Calculated properties

[r2SCAN+U] CrF3 (space group Fd-3m): volume of the unit cell = 1053 Å³, number of formula units Z = 16, volume per atom = 16.45 Å³
[r2SCANh] CaIn2O4 (space group Fd-3m): volume of the unit cell (56 atoms) = 792.4 Å³, volume per atom = 14.15 Å³
[MACE-MPA-0 (machine-learned potential)] Hf2Si4TaTi (space group Pmmm): volume of the unit cell = 131.4 Å³, number of atoms in the cell = 8, volume per atom = 16.43 Å³
[vdW-DF-C09] HfPtS6V (space group P312): volume of the unit cell = 171.6 Å³, number of formula units Z = 1
[r2SCANh] Al7GaLa7O24Pb (space group P1): volume of the unit cell = 876.0 Å³, number of formula units Z = 2
[DFT (PBEsol)] CuRu3W (space group Cm): volume of the unit cell = 135.2 Å³, number of formula units Z = 2
[DFT (PBEsol)] LaPdRuY (space group F-43m): volume of the unit cell = 338.4 Å³, number of atoms in the cell = 16, volume per atom = 21.15 Å³
[r2SCAN meta-GGA] GaMoW (space group I4mm): volume of the unit cell (Z = 2) = 92.07 Å³, volume per atom = 15.34 Å³
[r2SCAN meta-GGA] Ba2AgSbO6 (space group I4/m): volume of the unit cell (Z = 2) = 292.0 Å³
[PET-OMAD-S (machine-learned potential)] Ag3Cu (space group P-6m2): volume of the unit cell (Z = 1) = 61.80 Å³
[r2SCAN meta-GGA] AgCuIn2Sn2S8 (space group Imm2): volume of the unit cell = 608.7 Å³, number of formula units Z = 2
[optB88-vdW] ZrCuSi2 (space group P4/nmm): volume of the unit cell = 126.1 Å³, number of atoms in the cell = 8, volume per atom = 15.76 Å³
[DFT (PBEsol)] Ga3LaRu2 (space group P6/mmm): volume of the unit cell = 104.9 Å³, number of atoms in the cell = 6
[r2SCAN meta-GGA] NaS4YZr (space group P2/m): volume of the unit cell = 169.5 Å³, number of atoms in the cell = 7
[revPBE+D3(BJ)] AlCl3 (space group C2/m): volume of the unit cell = 343.3 Å³, number of formula units Z = 4
[r2SCAN meta-GGA] MgPb7S8 (space group C2/m): volume of the unit cell = 820.2 Å³, number of formula units Z = 2, volume per atom = 25.63 Å³
[MS-PBEl] InLaScZn (space group F-43m): volume of the unit cell = 401.4 Å³, number of formula units Z = 4, volume per atom = 25.09 Å³
[r2SCAN meta-GGA] La4N7NiTi2 (space group P4_2/mmc): volume of the unit cell (Z = 2) = 425.3 Å³
[r2SCAN meta-GGA] LiLuMo2O8 (space group I-4): volume of the unit cell = 283.0 Å³, number of formula units Z = 2
[EAM (force field)] AgCuTi (space group P6/mmm): volume of the unit cell (Z = 4) = 193.9 Å³, volume per atom = 16.16 Å³
[HSE06 hybrid DFT] Cu3Ga2Pd3 (space group Pmmm): volume of the unit cell = 109.0 Å³, number of formula units Z = 1
[DFT (PBE)] ordered AlP0.5As0.5 (space group Pmc2_1): volume of the unit cell = 177.2 Å³, number of atoms in the cell = 8
[r2SCAN meta-GGA] CoPt2Rh (space group P4mm): volume of the unit cell (4 atoms) = 56.00 Å³
[r2SCAN meta-GGA] Bi2S2Se (space group Pnma): volume of the unit cell (20 atoms) = 542.0 Å³
[DFT (PBE)] LiBr (space group P63/mmc): volume of the unit cell = 83.28 Å³, number of atoms in the cell = 4
[HSE06 hybrid DFT] Be3ClFH4 (space group P1): volume of the unit cell = 108.3 Å³, number of atoms in the cell = 9, volume per atom = 12.03 Å³
[r2SCAN meta-GGA] AlZr3 (space group Pmm2): volume of the unit cell (Z = 1) = 85.83 Å³
[r2SCAN+U] CuPd4O5 (space group C2/c): volume of the unit cell (Z = 4) = 486.0 Å³
[r2SCAN meta-GGA] Dy3Pr2Si4 (space group P2_1/c): volume of the unit cell (Z = 2) = 438.5 Å³
[r2SCAN meta-GGA] O6PaRa2Tl (space group C2/m): volume of the unit cell = 344.2 Å³, number of formula units Z = 2
[r2SCAN meta-GGA] SiGe7 (space group P-4m2): volume of the unit cell = 179.5 Å³, number of formula units Z = 1
[r2SCAN+rVV10] Cl4O3U2 (space group P2/m): volume of the unit cell = 436.0 Å³, number of formula units Z = 2